First-principles data

Al3Zn5 (No. 65) by r²SCAN → ρλ along the worst axis 6.88 ×10⁻¹⁶ Ω m²
non-crystalline B-Si-N (24 at.% Si and 9 at.% N, balance B, 2.292 g/cm3) by r²SCAN+rVV10 (remark: a learned potential made the glass) → pressure -4.9 GPa
AgP3Si2 (No. 9), (13-3) face by r²SCAN → specific surface energy 0.74 J m⁻²
AgCa2O6Ta (No. 11), electron carriers by r²SCAN + SOC (remark: The undoped crystal's own electrons and holes change the coefficient by 10 μV/K or more up to 10¹⁸ per cm³ at 600 K and up to 10¹⁹ at 900 K, and the second set's often at heavier doping and lower temperature too. Those values hang on the gap, and on giving electrons and holes the same relaxation time. r2SCAN usually makes a gap too narrow. HSE06 gives these bands a gap of 1.67 eV) → absolute Seebeck coefficient S(T = 900 K) at doping level N = 1e+18 cm⁻³ -152 uV/K, absolute Seebeck coefficient S(T = 900 K) at doping level N = 1e+19 cm⁻³ -408 uV/K, absolute Seebeck coefficient S(T = 900 K) at doping level N = 1e+20 cm⁻³ -341 uV/K, absolute Seebeck coefficient S(T = 900 K) at doping level N = 1e+21 cm⁻³ -160 uV/K
m-zirconia, vacancy–La defect pair (V_O–La_Zr) by HSE → double acceptor level (-1/-2) above E_v 5.12 eV, double acceptor level (-1/-2) below E_c 0.08 eV
AuC2GeTi4 (No. 187) by r²SCAN → N(E_F) including spin-orbit coupling 0.60 per eV per atom
P-3m1 La2O2S(0001) on P63/mmc Sc2O2S(0001) by r²SCAN+rVV10 with HSE06 band edges → valence band discontinuity ΔE_v (positive if higher in the film) -0.780 eV, conduction band discontinuity ΔE_c (positive if higher in the film) 0.0604 eV
AgBiCa (No. 186), O on the Bi site (O_Bi), under the most favorable growth conditions for the defect by r²SCAN+rVV10 with HSE06 band edges (remark: further charges may be stable) → formation energy (charge 0, Fermi level at VBM) 2.84 eV, formation energy (charge -1, Fermi level at VBM) 2.84 eV, formation energy (charge -3, Fermi level at VBM) 2.95 eV
CrMo3Zr2 (No. 166) by r²SCAN + SOC → orbital moment of Cr for c-axis magnetisation -0.038 μB, orbital moment of Cr for a-axis magnetisation -0.040 μB
Ge2ScZn (No. 139) by r²SCAN → nearest-neighbour Zn–Ge distance 2.62 Å, shortest Ge–Ge distance 2.76 Å, nearest-neighbour Sc–Ge distance 2.84 Å
F3O3Rb3W (No. 146) by GGA-PBEsol → electron effective mass 2.55 mₑ
AlCu2GaO4 (No. 187), superlattice with 2/2 periodicity by GGA-PBEsol → arithmetic mean of the Voigt and Reuss shear moduli 70.47 GPa, VRH Young's modulus 186.3 GPa, Poisson's ratio (Hill) 0.322, longitudinal wave velocity of the polycrystalline aggregate 6.840 km/s, S-wave velocity of the polycrystalline material 3.508 km/s, Debye temperature derived from elastic moduli 535.4 K
graftonite-type Mn3(PO4)2 (P21/c) by HSE → computed direct band gap 4.54 eV
Cl6KRu (No. 148) by r²SCAN+rVV10 → atomic volume 24.6 Å³ per atom
InLa5Se4 (No. 87), uniaxial strain ∥ [110]: +2%, transverse dimensions constant by GGA-PBEsol → computed E_g 0.00 eV
non-crystalline Hf0.95Al0.05O1.98 by r²SCAN+rVV10 (remark: a learned potential made the glass; this method failed its lab check; its conductivities tend to be low) → k_AF (T = 300 K) 0.838 W/(m K), thermal diffusivity coefficient at 300 K 0.331 mm²/s
Pb2GeTa4O13 (P21) by Boltzmann equation in r²SCAN → off-diagonal fraction κ_OD/κ_L at 300 K (BTE, r2SCAN) 44.54 %, ratio of largest to smallest principal lattice thermal conductivity at 300 K from the phonon Boltzmann equation at the r²SCAN level 1.22, lattice thermal conductivity along the least conductive direction at 300 K (BTE, r2SCAN) 1.36 W/(m K), mean fractional phonon linewidth ⟨Γ/ω⟩ at T = 300 K from r²SCAN 3.7 %, average lattice thermal conductivity at 300 K from the Boltzmann transport equation with r2SCAN 1.49 W/(m K)
NbGe2 (Fddd) by r²SCAN → Nb-4d N(E_F) per eV per Nb atom 0.71, Ge-4s N(E_F) per eV per Ge atom 0.024, Ge-4p N(E_F) per eV per Ge atom 0.11
CsMgAgS2 (Cmme), +3% biaxial strain in the (010) plane by HISS+SOC (remark: without LO-TO splitting) → highest-frequency Γ mode without LO–TO splitting 375 cm-1
CdIn4Sb4Se (No. 160) by r²SCAN+rVV10 → percent a-axis strain at 1% volumetric strain 0.33, Δc/c (%) per 1% ΔV/V 0.34
Na3PaSn2S6 (C2/m) by r²SCAN → density of states effective mass for electrons 19 mₑ, electron effective density of states (Nc) at 300 K 2e+21 per cm³, ΔE to next CB 0.09 eV, hole effective mass 0.81 mₑ, valence-band density-of-states effective mass 3.1 mₑ, valence-band effective DOS at 300 K 1.3e+20 per cm³
Rb2HOCl (P21/m) by r²SCAN → mean Cl–neighbor distance (11 nearest neighbors) 3.400 Å
magnesium oxide (No. 225), H–vacancy defect pair (H_i–V_O) by r²SCAN (remark: the atom fills the vacancy) → transition level (+3/+1) above E_v -0.08 eV
Ca3Cu2P4Zn2 (No. 164), valence-band holes by HSE06 + SOC → absolute Seebeck coefficient S(T = 300 K) at doping level N = 1e+18 cm⁻³ 434 uV/K, absolute Seebeck coefficient S(T = 300 K) at doping level N = 1e+19 cm⁻³ 242 uV/K, absolute Seebeck coefficient S(T = 300 K) at doping level N = 1e+20 cm⁻³ 77 uV/K
BrNdS (No. 14) by r²SCAN+rVV10 → high-frequency edge of the phonon DOS 343 cm-1, highest Γ-point LO phonon wavenumber 343 cm-1, mean phonon frequency 150 cm-1, θ_D (from mean phonon frequency) 287 K, largest gap in the phonon spectrum 0 cm-1, zero-point vibrational energy 27.9 meV/atom
Cu2NiSn4 (No. 12), (010) face, 6.2 Å thick by GGA-PBEsol → computed E_g 0.00 eV
Al4O8Ti (No. 12), O self-interstitial (O_i), under the most favorable growth conditions for the defect by r²SCAN with HSE06 band edges → energy of defect formation with the Fermi level at the gap centre 3.42 eV
CoNi5 (No. 187) by r²SCAN → CIE 1976 lightness 87, CIELAB a* -2, b* coordinate in CIELAB colour space 2, C* 3
tetragonal rutile tin dioxide, (110) face by r²SCAN+rVV10 → CBM depth below vacuum (semi-local functional) 6.50 eV, surface ionization energy (IE) calculated with a semilocal XC functional 8.29 eV [experiment: SnO2 (P42/mnm): surface electron affinity 4.5 eV, surface ionisation energy 7.9 eV (valence band maximum relative to vacuum)]
Ga4Ni4Sr3 (No. 217) by r²SCAN → Sr-4d N(E_F) per eV per Sr atom 0.33, Ni-3d N(E_F) per eV per Ni atom 0.45, Ga-4s N(E_F) per eV per Ga atom 0.057, Ga-4p N(E_F) per eV per Ga atom 0.46
CuLi3Na2O4 (No. 12) by r²SCAN shifted to the HSE06 gap → threshold energy for direct absorption of 1 per micrometer 3.15 eV, computed E_onset − E_g 0.58 eV, threshold energy for direct absorption of 10 per micrometer 3.31 eV, absorption coefficient at 589 nm from direct transitions 0.00 per μm, theoretical maximum power conversion efficiency of a 0.5 μm thick solar cell from direct absorption 2.4 %
BiCaPt2Sb (No. 11) by GGA-PBEsol → atomic volume 23.4 Å³ per atom